DFT results

r²SCAN+rVV10 predicts that Y$_4$BiSbSe$_2$ in P2/m has an ε$_2$ at 3 eV excluding the intraband (Drude) term of 10 and an ε$_2$ at 5 eV excluding the intraband (Drude) term of 9.3. HSE06 predicts that Be$_2$Ge$_2$As$_3$P(110) surface in C2 (terminated by a half layer of As, with Be, As and Ge beneath, from the bulk band edges) has a surface EA of 3.46 eV. r2SCAN gives Sr$_2$CrPt$_3$As$_4$ in P$\bar{4}$m2 a Cr 3d orbital occupancy per atom of 5.0, a mean energy of the filled chromium 3d states measured from the Fermi level of -1.88 eV, a Pt 5d orbital occupancy per atom of 9.0, a mean energy of the filled platinum 5d states measured from the Fermi level of -3.73 eV, an As 4s orbital occupancy per atom of 1.7 and a mean energy of the filled arsenic 4s states measured from the Fermi level of -11.53 eV. SevenNet-0 (machine-learned potential) gives CeAgCd$_2$ in Pm$\bar{3}$m a ΔE$_f$ of -0.15 eV/atom. r2SCAN predicts that Ba$_2$PtGa$_3$ in Fmmm has a PDOS(E$_F$) of barium 5d orbitals per eV per atom of Ba of 0.48, a PDOS(E$_F$) of platinum 5d orbitals per eV per atom of Pt of 0.21, a PDOS(E$_F$) of gallium 4s orbitals per eV per atom of Ga of 0.059 and a PDOS(E$_F$) of gallium 4p orbitals per eV per atom of Ga of 0.60. r2SCAN gives barium ruthenate in Cmcm a ΔE$_f$ of -1.77 eV/atom. PBEsol predicts that NaLuSe$_2$ in R$\bar{3}$m (on the lattice of NaGdSe2) has a mean nearest-neighbor separation of 2.889 Å and an avg. NN distance at the Lu site (6 neighbors) of 2.833 Å. r²SCAN, against HSE06's band edges predicts that P replacing S (P$_{\mathrm{S}}$) in MgGa$_2$SeS$_3$ in Pnma has a donor depth below E$_c$ of 1.68 eV, a dopant acceptor level above the VBM of 1.13 eV and an ionization energy of the deepest defect level, measured from the nearer band edge of 1.13 eV.